Computed values

We ran r2SCAN on Sr2Pt2Au (space group Immm) (remark: metallic, and in good metals electrons carry most of the heat) and found that its B/G is 2.78, its longitudinal wave velocity is 3.39 km/s, its S-wave velocity VS is 1.67 km/s, its average sound velocity is 1.88 km/s, its θ_Debye is 194 K and its minimum lattice thermal conductivity κ_min is 0.45 W/(m·K).
We ran r²SCAN+rVV10 with HSE06 band edges on P on Se's site in In4Se3 (space group Pnnm) (site 4g at 0.35 0.1 0, in the growth that favours it most) and found that its charge-state 0 formation energy (EF at the VB maximum) is 0.96 eV and its charge-state -1 formation energy (EF at the VB maximum) is 0.96 eV.
We ran r2SCAN on Rb3H6TeO6Cl3 (space group R-3c, no. 167) and found that its first-order pressure coefficient of the electronic gap is 55.8 meV/GPa, its calculated band-gap deformation potential dE_g/d ln V is -0.96 eV and its bulk modulus (K) is 17.2 GPa.
When InGa2AlP4 (space group Amm2, no. 38) is calculated with PET-OMat-S (machine-learned potential), the heat of formation is -0.4 eV atom⁻¹.